DFT results

DFT-r2SCAN predicts that CsInO$_8$W$_2$ (space group P-3, trigonal) has a total spin moment of 0.00 μB per formula unit. SOGGA gives AgNi$_4$ (space group I4/m, tetragonal) (remark: another spin order may be lower) a magnetic moment per formula unit of 2.20 μB. r²SCAN+rVV10 gives RbLi2Sc3O6 (space group P63/mmc) a total spin moment of 0.00 μB per formula unit. DFT-r2SCAN gives Ba$_2$InLi$_2$ (space group P4/mbm, tetragonal) (remark: the magnetic order is undecided) a net moment of 0.33 μB/formula unit. PBEsol+SOC gives CdCo$_2$Li$_4$MgN$_4$ (space group Pm, monoclinic) (remark: not the ground state) a net moment per formula unit of 5.25 μB. DFT-r2SCAN predicts that FeMnNb$_2$ (space group Fm-3m, cubic) has a magnetic moment of 0.00 μB per formula unit. DFT (LDA) predicts that Co$_5$Pd$_3$ (space group P3m1, trigonal) (remark: another spin order may be lower) has a total magnetic moment per formula unit of 9.28 μB. DFT-r2SCAN gives AuHo (space group Cmcm, orthorhombic) (remark: 4f moments left out) a net magnetic moment of 0.00 μB per formula unit. r²SCAN+rVV10 predicts that pyrite-type Se$_2$Zn has a magnetic moment per formula unit of 0.00 μB. DFT-r2SCAN gives Pt$_2$SiY (space group Pnma, orthorhombic) a magnetic moment of 0.00 μB per formula unit. DFT-PBE predicts that Cr$_2$P$_2$Sr (space group Cccm, orthorhombic) has a net magnetic moment of 0.01 μB per formula unit. r²SCAN+rVV10 gives AlInSiTe$_4$ (space group I222, orthorhombic) a total spin moment of 0.00 μB per formula unit. DFT-r2SCAN gives Rb$_2$S$_2$Te (space group C2/c, monoclinic) a total magnetic moment of 0.00 μB per formula unit. DFT-r2SCAN gives Co$_2$O$_4$Ti (space group Imma, orthorhombic) a total spin moment of 0.00 μB/formula unit. DFT-r2SCAN gives parkerite-type Bi$_2$Pd$_3$Se$_2$ a net magnetic moment of 0.00 μB/formula unit. PBEsol+SOC gives GeMn$_2$Se$_4$ (space group I-42m, tetragonal) a net magnetic moment of 0.00 μB per formula unit.